DFT results

With r²SCAN, we obtain for Ca5Sn2N6 (C2/m, No. 12) a m_h at 2° to [100] of 1.4 mₑ, a hole effective mass along b of 8.7 mₑ and a hole effective mass at 2 degrees from the direction perpendicular to the ab plane of 19 mₑ.
Calculations on RhPt12Ga3 (P4/mmm, No. 123) with r²SCAN yield a ħω_p of 3.55 eV, an rms Fermi velocity ⟨v_F²⟩^(1/2) of 2.96 ×10⁵ m/s, an electrical resistivity times electron MFP of 12.9 ×10⁻¹⁶ Ω m², a minimum plasma frequency of 3.00 eV, a ħω_p (max) of 3.79 eV and a best-axis ρλ of 11.5 ×10⁻¹⁶ Ω m².
Calculations on Ti8CN2 (C2/m, No. 12) with r²SCAN yield a magnetization M of 0.00 μB/atom.
Calculations on Sr2Pt7AlAs3 (I-4m2) with r²SCAN yield an absorptive part of the interband relative permittivity at 0.5 eV of 59, an absorptive part of the interband relative permittivity at 0.75 eV of 44, an absorptive part of the interband relative permittivity at 1 eV of 32, an absorptive part of the interband relative permittivity at 1.25 eV of 33, an absorptive part of the interband relative permittivity at 1.5 eV of 29 and an absorptive part of the interband relative permittivity at 2 eV of 19.